crystal	symmetry	system	theory	remark	result
γ-germanium nitride	Fd3̄m, no. 227	-	r2SCAN+rVV10	-	elastic stiffness coefficient c33 410 GPa; elastic stiffness coefficient c44 245 GPa; elastic stiffness coefficient c66 245 GPa
Cs3SeO4F	I4/mcm	-	SevenNet-0 (machine-learned potential)	without LO-TO splitting	maximum zone-center phonon frequency (no LO-TO splitting) 796 cm-1
CoKF₆	R3̄m, no. 166	-	r2SCAN+U	-	number of electrons in occupied 3p states per K atom 6.0; occupied K 3p band center relative to the valence band maximum -8.86 eV; number of electrons in occupied 3d states per Co atom 6.5; occupied Co 3d band center relative to the valence band maximum -4.69 eV; number of electrons in occupied 2p states per F atom 5.5; occupied F 2p band center relative to the valence band maximum -1.72 eV
Pd₄La₃Sb₄	Immm, no. 71	-	r2SCAN	-	unscreened Drude plasma frequency ħω_p 2.38 eV; lowest of the three principal unscreened plasma energies 1.46 eV; lowest bulk plasmon energy 12.85 eV; solar absorptance at zero transmittance 53 %; T_vis of a 10 nm film 34 %; bandwidth of hyperbolic dispersion 0.00 eV
RuSr₂S₄	I4/mmm, no. 139	-	r2SCAN	-	calculated density 4.207 g/cm³; average distance from each atom to its closest neighbor 2.538 angstrom; unit-cell edge length a 4.543 angstrom; c-axis length 15.47 angstrom; first-shell ⟨d⟩ at the S site 2.360 angstrom
In₂Pd₄La	I4/mmm, no. 139	-	r2SCAN	-	B0 117 GPa
(NH4)(N3O4)	P21/c	-	r2SCAN+rVV10	-	volume per atom 8.9 Å³ per atom
ZrHf₃O₈	I4̄2m, no. 121	interstitial Hf	r2SCAN with HSE06 band edges	further charges may be stable	full width at half maximum of the emission band at 300 K for hole capture at charge +2 0.52 eV
Pt₄Mo	Immm, no. 71	-	r2SCAN	-	E_f -0.24 eV/atom
YPdAlSi2	I-4m2	-	LDA	-	DOS within ~0.2 eV of EF 0.311 states/eV per atom
DyNaSe₂	R3̄m, no. 166	interstitial Dy	r2SCAN+rVV10 with HSE06 band edges	further charges may be stable	number of unpaired electrons outside 4f shells in charge state +3 0.00; number of unpaired electrons outside 4f shells in charge state +2 1; number of unpaired electrons outside 4f shells in charge state +1 0.00
InP(110)/AlGaAs₂(100) [zincblende (110)] interface, coincidence cell 3	-	-	r2SCAN+rVV10	this method missed its lab check	VBO (InP − AlGaAs₂) -0.10 eV; CBO (InP − AlGaAs₂) -0.42 eV
Ti6C3N2	C2/m	-	r2SCAN	-	B0 228 GPa
Zn₄HfTi	F4̄3m, no. 216	-	LDA	-	total magnetic moment per atom 0.25 Bohr magnetons per atom
CuV₂C	R3m, no. 160	-	PBEsol	-	lowest optical-branch frequency at the BZ center (negative for an imaginary mode) 121.5 cm-1; phonon-limited in-plane resistivity ρab at 300 K 44.11 μΩ cm; phonon-limited resistivity along the c axis at 300 K 48.60 μΩ cm; electron-phonon coupling parameter 0.670; electronic mean free path at T = 300 K 2.112 nm
Cu₄LaAsP₂	P4/nmm, no. 129	-	r2SCAN	-	magnitude of the Cu quadrupole coupling constant 5.47 MHz; highest NQR transition frequency for Cu 2.77 MHz; electric field gradient Vzz at P 8.11 ×10²¹ V/m²; asymmetry parameter of the electric field gradient at P 0.49